| Crystal | Space group | Method | Remark | Result |
|---|---|---|---|---|
| tetragonal AlHg2AgS4 | I-4 | r2SCAN+rVV10 | - | unit-cell volume (Z = 2) 370.7 Å³; volume per atom 23.17 Å³ |
| cubic CoRh3 | Pm-3m | DFT-PBEsol | - | unit-cell volume (Z = 1) 51.58 Å³ |
| 2H-GaAs | - | MACE-MPA-0 (machine-learned potential) | - | unit-cell volume 94.81 Å³; number of formula units Z 2 |
| cubic IrFeTaTi | F-43m | MACE-MPA-0 (machine-learned potential) | - | unit-cell volume 239.9 Å³; number of atoms in the cell 16 |
| cubic AlTiNi2 | Fm-3m | PET-OMat-S (machine-learned potential) | - | unit-cell volume 204.0 Å³; number of formula units Z 4 |
| orthorhombic Sc2KF7 | Cmmm | DFT-r2SCAN | - | unit-cell volume (Z = 2) 255.8 Å³ |
| RbSi3BP4 | P21/m | vdW-DF-cx | - | unit-cell volume 400.3 Å³; number of atoms in the cell 18; volume per atom 22.24 Å³ |
| tetragonal MnCa2SeO6 | I4/m | DFT-r2SCAN | not the ground state | unit-cell volume (20 atoms) 221.8 Å³; volume per atom 11.09 Å³ |
| tetragonal NbTiCN | P4/mmm | DFT-PBE | - | unit-cell volume 41.99 Å³; number of formula units Z 1 |
| tetragonal In2ZnSc | P4/mmm | DFT-PBEsol | - | unit-cell volume 78.37 Å³; number of formula units Z 1 |
| monoclinic Zn3Cs2N2S | Pc | DFT-r2SCAN | - | unit-cell volume 402.6 Å³; number of formula units Z 2; volume per atom 25.16 Å³ |
| rhombohedral PtMnCa3O6 | R-3c | PBE+U | - | unit-cell volume (hexagonal axes) 838.9 Å³; number of atoms in the cell 66; volume per atom 12.71 Å³ |
| triclinic Sr3P4O13 | P1 | DFT-r2SCAN | - | unit-cell volume (20 atoms) 283.2 Å³ |
| monoclinic Au3LaO6 | C2/c | DFT-r2SCAN | - | unit-cell volume 1166 Å³; number of formula units Z 8 |
| orthorhombic Al5Cu2Th | Immm | DFT-r2SCAN | - | unit-cell volume 273.1 Å³; number of formula units Z 2 |
| tetragonal KLaCuO5C | P4bm | DFT-r2SCAN | - | unit-cell volume (Z = 2) 234.5 Å³ |
| orthorhombic Cu3Ca2 | Cmcm | DFT-r2SCAN | - | unit-cell volume (Z = 4) 422.0 Å³ |
| RuCoNi | Pmm2 | DFT-PBEsol | - | unit-cell volume (Z = 2) 68.89 Å³ |
| hexagonal Ga2Co3La | P6/mmm | DFT-PBE | - | unit-cell volume (18 atoms) 281.2 Å³ |
| tetragonal AgLi4Br5 | I4/mmm | PET-MAD-S 1.6 (machine-learned potential) | - | unit-cell volume (Z = 2) 432.1 Å³; volume per atom 21.60 Å³ |
| monoclinic Ga2Al7P3As6 | Cm | DFT-PBEsol | - | unit-cell volume 792.2 Å³; number of atoms in the cell 36 |
| rhombohedral SnCN2 | R-3m | DFT-r2SCAN | - | unit-cell volume (hexagonal axes, Z = 3) 194.6 Å³ |
| Ga2Al2Sb3As | Pm | DFT-PBE | - | unit-cell volume 454.1 Å³; number of atoms in the cell 16 |
| orthorhombic TiSiO4 | Cmmm | PET-OMat-S (machine-learned potential) | - | unit-cell volume (12 atoms) 112.3 Å³ |